Calculated properties

## AlPt2Sc in Pmmm, #47
r²SCAN results
ρλ figure of merit along the worst transport axis: 21.5 ×10⁻¹⁶ Ω m²

## Zr4Rh3Ir in I4/mmm
r²SCAN results
mean Bader basin volume V_Bader of Zr: 13.3 Å³
mean Bader basin volume V_Bader of Rh: 21.4 Å³
mean Bader basin volume V_Bader of Ir: 24.6 Å³

## PuLiFr2Br6 in Fm-3m, #225
r2SCAN+rVV10 results
size of the spin moment per plutonium atom with spin-orbit interaction included: 4.61 μ_B
total spin magnetic moment with spin-orbit coupling: 4.85 μB per formula unit

## YCrB4-type AlTmB4
r²SCAN results
C11: 526 GPa
C12: 67.8 GPa
C13: 43.5 GPa
C22: 526 GPa
C23: 49.0 GPa
C33: 355 GPa

## half-Heusler TiIrSb in F-43m, -2.4% uniaxial strain along [110]
AM05 results
strain-induced change in total energy: 6.359 meV per atom
σ (uniaxial, tension positive): -4.361 GPa

## P4/nmm LaOF(001) on Fm-3m TiN(100)
r2SCAN+rVV10 results
remark: an idealized interface; this method failed its lab check
relaxed-ion A/C of the interface: -0.2 m²/F
ΔEOT (relaxed ions): -0.1 Å

## Ba2MgC3O9 in P31c, #159
r²SCAN results
net magnetization: 0.0 Bohr magnetons per atom

## InCuS2 in Pnma, #62, (100)-oriented surface, 12.8 Å thin film
HSE results
surface energy σ: 0.2 J/m^2